YbHCl in P4/nmm, at 300 K by r2SCAN → κ_L 3.2 W/mK, isotopically pure lattice thermal conductivity 3.2 W/mK, lattice thermal conductivity κ_L for 100 nm grains 2.2 W/mK, thermal diffusivity of the lattice 1.7 mm²/s, isochoric volumetric heat capacity 1.83 MJ/(m³ K), heat-capacity-weighted anharmonic phonon linewidth as a percentage of frequency 2.7
Ba3MgGeN4 in Pnna, at 600 K by r2SCAN → κ_ph ∥ a 1.1 W/mK, LTC along the b-axis 1.8 W/mK, phonon thermal conductivity parallel to c 1.0 W/mK
CdGaPS in R3m, #160, for T = 600 K by r2SCAN → κ_ph ∥ a 8.7 W/mK, LTC along the b-axis 8.7 W/mK, phonon thermal conductivity parallel to c 6.7 W/mK
wurtzite-stannite Cu2CdGeS4, for T = 300 K by r2SCAN → κ_L 4.4 W/mK, isotopically pure lattice thermal conductivity 4.4 W/mK, lattice thermal conductivity κ_L for 100 nm grains 2.0 W/mK, thermal diffusivity of the lattice 2.3 mm²/s, isochoric volumetric heat capacity 1.90 MJ/(m³ K), heat-capacity-weighted anharmonic phonon linewidth as a percentage of frequency 2.7
MoSeS in P-3m1, at 300 K by r2SCAN+rVV10 → κ_ph ∥ a 66 W/mK, LTC along the b-axis 66 W/mK, phonon thermal conductivity parallel to c 1.7 W/mK
Na3Sr2TaO6 in C2/m, #12, for T = 600 K by r2SCAN → κ_L 2.3 W/mK, isotopically pure lattice thermal conductivity 2.3 W/mK, lattice thermal conductivity κ_L for 100 nm grains 1.8 W/mK, thermal diffusivity of the lattice 0.84 mm²/s, isochoric volumetric heat capacity 2.76 MJ/(m³ K), heat-capacity-weighted anharmonic phonon linewidth as a percentage of frequency 7.6
AgMnPdO4 in Imma, #74, for T = 600 K by r2SCAN+U → κ_ph ∥ a 2.5 W/mK, LTC along the b-axis 3.2 W/mK, phonon thermal conductivity parallel to c 1.8 W/mK
Sr2CuO2Cl in R-3m, at 300 K by r2SCAN → κ_L 4.6 W/mK, isotopically pure lattice thermal conductivity 4.6 W/mK, lattice thermal conductivity κ_L for 100 nm grains 3.5 W/mK, thermal diffusivity of the lattice 2.7 mm²/s, isochoric volumetric heat capacity 1.71 MJ/(m³ K), heat-capacity-weighted anharmonic phonon linewidth as a percentage of frequency 1.8
InGeS3 in C2/m, at 300 K by r2SCAN+rVV10 → κ_ph ∥ a 1.1 W/mK, LTC along the b-axis 5.8 W/mK, phonon thermal conductivity parallel to c 0.88 W/mK
Ba3MgGe2 in Ibam, #72, for T = 300 K by r2SCAN → κ_ph ∥ a 1.2 W/mK, LTC along the b-axis 1.1 W/mK, phonon thermal conductivity parallel to c 1.2 W/mK
FeS in Cmme, #67, for T = 600 K by r2SCAN+rVV10 → κ_ph ∥ a 7.8 W/mK, LTC along the b-axis 8.8 W/mK, phonon thermal conductivity parallel to c 1.2 W/mK
BiP3O9 in P21/c, #14, for T = 600 K by r2SCAN → κ_ph ∥ a 0.94 W/mK, phonon thermal conductivity parallel to c 0.95 W/mK
Sr2AgSbO6 in P21/c, #14, for T = 600 K by r2SCAN → κ_ph ∥ a 2.7 W/mK, LTC along the b-axis 2.4 W/mK, phonon thermal conductivity parallel to c 2.0 W/mK
CaMg3O4 in Pmmm, #47, for T = 300 K by r2SCAN → κ_L 10 W/mK, isotopically pure lattice thermal conductivity 11 W/mK, lattice thermal conductivity κ_L for 100 nm grains 6.9 W/mK, thermal diffusivity of the lattice 3.4 mm²/s, isochoric volumetric heat capacity 3.07 MJ/(m³ K), heat-capacity-weighted anharmonic phonon linewidth as a percentage of frequency 2.7
Mg2ZnO3 in Cmc21, at 600 K by r2SCAN → κ_ph ∥ a 12 W/mK, LTC along the b-axis 12 W/mK, phonon thermal conductivity parallel to c 16 W/mK
LiSiBO4 in I-4, #82, for T = 300 K by r2SCAN → κ_ph ∥ a 28 W/mK, LTC along the b-axis 28 W/mK, phonon thermal conductivity parallel to c 27 W/mK
Y3AlVS7 in P63, #173, for T = 300 K by r2SCAN → κ_L 2.2 W/mK, isotopically pure lattice thermal conductivity 2.2 W/mK, lattice thermal conductivity κ_L for 100 nm grains 1.5 W/mK, thermal diffusivity of the lattice 1.2 mm²/s, isochoric volumetric heat capacity 1.80 MJ/(m³ K), heat-capacity-weighted anharmonic phonon linewidth as a percentage of frequency 1.5
La2NI3 in C2/m, #12, for T = 300 K by r2SCAN+rVV10 → κ_L 1.6 W/mK, isotopically pure lattice thermal conductivity 1.6 W/mK, lattice thermal conductivity κ_L for 100 nm grains 1.3 W/mK, thermal diffusivity of the lattice 1.4 mm²/s, isochoric volumetric heat capacity 1.16 MJ/(m³ K), heat-capacity-weighted anharmonic phonon linewidth as a percentage of frequency 3.2
MnInCrS4 in Imma, #74, for T = 300 K by r2SCAN → κ_ph ∥ a 9.8 W/mK, LTC along the b-axis 8.2 W/mK, phonon thermal conductivity parallel to c 8.3 W/mK
Al2SeS2 in C2/m, #12, for T = 300 K by r2SCAN+rVV10 → κ_ph ∥ a 0.50 W/mK, LTC along the b-axis 9.0 W/mK, phonon thermal conductivity parallel to c 3.8 W/mK
CuScSnS4 in Imma, #74, for T = 300 K by r2SCAN → κ_ph ∥ a 4.6 W/mK, LTC along the b-axis 4.9 W/mK, phonon thermal conductivity parallel to c 4.4 W/mK
Sr2NI in R-3m, #166, for T = 300 K by r2SCAN+rVV10 → κ_L 3.4 W/mK, isotopically pure lattice thermal conductivity 3.4 W/mK, lattice thermal conductivity κ_L for 100 nm grains 2.7 W/mK, thermal diffusivity of the lattice 2.3 mm²/s, isochoric volumetric heat capacity 1.47 MJ/(m³ K), heat-capacity-weighted anharmonic phonon linewidth as a percentage of frequency 3.6
MgZnMnO4 in Imma, #74, for T = 600 K by r2SCAN+U → κ_L 8.8 W/mK, isotopically pure lattice thermal conductivity 8.9 W/mK, lattice thermal conductivity κ_L for 100 nm grains 6.0 W/mK, thermal diffusivity of the lattice 2.4 mm²/s, isochoric volumetric heat capacity 3.72 MJ/(m³ K), heat-capacity-weighted anharmonic phonon linewidth as a percentage of frequency 2.1
Ti3SnO8 in P2, at 300 K by r2SCAN → κ_ph ∥ a 8.1 W/mK, LTC along the b-axis 5.6 W/mK, phonon thermal conductivity parallel to c 9.5 W/mK
CaSnS3 in R-3, #148, for T = 600 K by r2SCAN → κ_ph ∥ a 2.0 W/mK, LTC along the b-axis 2.0 W/mK, phonon thermal conductivity parallel to c 1.8 W/mK
In2WO6 in P42/mnm, #136, for T = 600 K by r2SCAN → κ_ph ∥ a 5.5 W/mK, LTC along the b-axis 5.5 W/mK, phonon thermal conductivity parallel to c 5.7 W/mK
YAlO2S in P4mm, #99, for T = 300 K by r2SCAN → κ_ph ∥ a 27 W/mK, LTC along the b-axis 27 W/mK, phonon thermal conductivity parallel to c 19 W/mK
Sr2Ni(BO3)2 in C2/m, at 600 K by r2SCAN+U → κ_L 2.1 W/mK, isotopically pure lattice thermal conductivity 2.2 W/mK, lattice thermal conductivity κ_L for 100 nm grains 1.9 W/mK, thermal diffusivity of the lattice 0.67 mm²/s, isochoric volumetric heat capacity 3.20 MJ/(m³ K), heat-capacity-weighted anharmonic phonon linewidth as a percentage of frequency 4.8
AuS in C2/m, #12, for T = 300 K by r2SCAN+rVV10 → κ_L 13 W/mK, isotopically pure lattice thermal conductivity 13 W/mK, lattice thermal conductivity κ_L for 100 nm grains 8.3 W/mK, thermal diffusivity of the lattice 7.7 mm²/s, isochoric volumetric heat capacity 1.74 MJ/(m³ K), heat-capacity-weighted anharmonic phonon linewidth as a percentage of frequency 0.61
InAlN2 in I-42d, at 300 K by r2SCAN → κ_L 56 W/mK, isotopically pure lattice thermal conductivity 56 W/mK, lattice thermal conductivity κ_L for 100 nm grains 15 W/mK, thermal diffusivity of the lattice 25 mm²/s, isochoric volumetric heat capacity 2.25 MJ/(m³ K), heat-capacity-weighted anharmonic phonon linewidth as a percentage of frequency 0.37
Zr2ON2 in I4/mmm, #139, for T = 600 K by r2SCAN → κ_ph ∥ a 12 W/mK, LTC along the b-axis 12 W/mK, phonon thermal conductivity parallel to c 7.1 W/mK
In3PS3 in Pmn21, #31, for T = 300 K by r2SCAN+rVV10 → κ_L 3.4 W/mK, isotopically pure lattice thermal conductivity 3.4 W/mK, lattice thermal conductivity κ_L for 100 nm grains 2.4 W/mK, thermal diffusivity of the lattice 2.3 mm²/s, isochoric volumetric heat capacity 1.44 MJ/(m³ K), heat-capacity-weighted anharmonic phonon linewidth as a percentage of frequency 1.8